compound  symmetry  case  functional  remark  result
Cs2B6H6  Fm-3m  -  r2SCAN  -  formation energy relative to the convex hull 28 meV per atom; cohesive energy per atom 4.12 eV per atom; D_calc 2.55 g/cm^3
F  Cmce  -  r2SCAN+D3(BJ)  -  lowest zone-centre optic mode frequency (negative when imaginary) 28.42 cm-1
YSe3  Cmcm  -  r2SCAN+rVV10  -  E_form -1.38 eV per atom
(110)-oriented Ti3Hf2CN4 surface  I4mm  4.4-Å-thick slab  HSE06  doubtful: it includes the strain energy of another functional's geometry  surface energy γ 1.59 J/m²
Na2PdBr2Cl2  Cmce  S on Cl's site  the study of a defect (r2SCAN+rVV10, against HSE06's band edges, with one trapped carrier's self-interaction removed)  -  E_form (mid-gap Fermi level, growth conditions favoring the defect) 2.21 eV
Sc5Ge3  P63/mcm  Au on the Sc site (Au_Sc) (8-fold site), 1 out of 20  HSE06  -  near-Fermi-level density of states (DOS, window half-width ≈ 0.4 eV) 0.380 states/eV per atom
Cd6MgS7  R3m  -  r2SCAN  -  bulk modulus 60 GPa
TiGa3O6  R-3m  -  r2SCAN+U  -  D_calc 5.14 g/cm^3; energy relative to competing phases 210 meV per atom; electronic density of states at the Fermi level N(EF) 0.17 per eV per atom
PtCeSb  F-43m  -  r2SCAN+rVV10 shifted to the HSE06 gap  -  direct absorption coefficient at 589 nm 23 per μm; theoretical maximum power conversion efficiency of a 0.5 μm thick solar cell from direct absorption 26.0 %
W2V3Cr3Li4O16  P1  -  r2SCAN+U  -  O 2p orbital occupancy per atom 5.0; barycentre of the filled part of the O 2p band referenced to the valence band edge Ev -4.64 eV
NbVB3  Cmcm  -  r2SCAN  -  CIELAB lightness L* 79; color coordinate a* 0.00; CIELAB yellow-blue coordinate b* 6; chroma in the CIE L*a*b* colour space 6
gamma-Zn8Ag5  -  -  r2SCAN  -  ratio of absorption cross-section to particle volume for a small sphere suspended in water at wavelengths of 400 to 700 nm 9.0 μm²/μm³; ratio of absorption cross-section to particle volume for a small sphere suspended in water at wavelengths of 700 to 1350 nm 2.3 μm²/μm³
CuCoLa4  P21/m  -  r2SCAN  -  Cu 3d orbital occupancy per atom 9.7; band center ε_3d − EF of occupied Cu states -3.25 eV
AlGa5Y  P4/mmm  -  r2SCAN  -  ħω_p (intraband, unscreened) 7.33 eV; lowest plasmon energy 13.99 eV; plasmonic quality factor −ε1/ε2 at 633 nm 1.1; opaque-surface solar absorptance α_sol 22 %; daylight transmittance of a 10 nm film 18 %; bandwidth of hyperbolic dispersion 0.00 eV
Ga4B3P7  R3m  -  r2SCAN  -  E_form -0.24 eV per atom
TiCrBa2Se6  P-3m1  -  r2SCAN+rVV10  -  Drude plasma frequency 2.05 eV; RMS Fermi velocity 2.32 ×10⁵ m/s; figure of merit ρ0λ 31.1 ×10⁻¹⁶ Ω m²; minimum plasma frequency 1.44 eV; largest principal value of ωp 2.29 eV; ρ × λ (best axis) 26.1 ×10⁻¹⁶ Ω m²
GaSe  -  freestanding sheet, bilayer, 180° twist, Se above subsurface Se  HSE06+D3  -  E_vac − E_VBM 5.95 eV
Y2C3N6  C2/m  -4.5% biaxial strain in the (001) plane  HSE06  -  maximum first-shell C–neighbour separation r_max 1.238 angstrom; (001) out-of-plane strain 1.713 %
Hf2Se3Te  Pm  freestanding sheet, 2L  HSE06+D3  -  mean nearest-neighbor separation 2.693 angstrom; z_max − z_min of the atomic positions 9.925 angstrom; average spacing between adjacent layers 6.555 angstrom
Tm11Cs3Te18  C2/m  -  r2SCAN+rVV10  -  Bader partial charge averaged over Cs sites 0.80 e; Bader partial charge averaged over Tm sites 1.79 e; Bader partial charge averaged over Te sites -1.22 e
SrTeO3  Pbca  temperature: 300  Boltzmann equation in r2SCAN  -  max/min LTC anisotropy at 300 K (DFT-r2SCAN + BTE) 1.15; mean phonon Γ/ω (r2SCAN, 300 K) 3.2 %; off-diagonal share of κ_lat at 300 K with the r2SCAN meta-GGA 24 %
C5H8N2O3  P21  -  r2SCAN+rVV10  -  C11 37.9 GPa; C12 13.6 GPa; C13 20.2 GPa; C22 40.8 GPa; C23 9.3 GPa; C33 26.5 GPa
SrZn(OH)4·H2O  P-1  -  r2SCAN  -  Pugh ratio (K/G) 2.98; vl 4.29 km s⁻¹; vt 2.07 km s⁻¹; vm 2.32 km s⁻¹; Debye characteristic temperature 321 K; minimum lattice thermal conductivity κ_min 1.0 W/m-K
Bi5Y  Cmmm  -  r2SCAN+rVV10  -  mean Bader atomic volume of yttrium 17.9 Å^3; mean Bader atomic volume of bismuth 33.0 Å^3